DFT results

| Crystal | Space group | Method | Result |
|---|---|---|---|
| Ca₁₁La₃Sm₂O₁₄ | P4/mmm | r2SCAN0 | volume per atom 15.6 Å³ per atom |
| interface of InP with In₀.₃₇₅Al₀.₁₈₇₅Ga₀.₄₃₇₅As₀.₆₈₇₅P₀.₃₁₂₅ on InP(001) | - | HSE06 with spin–orbit coupling | conduction band offset Ec(In₀.₃₇₅Al₀.₁₈₇₅Ga₀.₄₃₇₅As₀.₆₈₇₅P₀.₃₁₂₅) − Ec(InP) 0.078 eV; valence band offset Ev(InP) − Ev(In₀.₃₇₅Al₀.₁₈₇₅Ga₀.₄₃₇₅As₀.₆₈₇₅P₀.₃₁₂₅) -0.321 eV; calculated bandgap of InP 1.384 eV; calculated bandgap of In₀.₃₇₅Al₀.₁₈₇₅Ga₀.₄₃₇₅As₀.₆₈₇₅P₀.₃₁₂₅ 1.141 eV |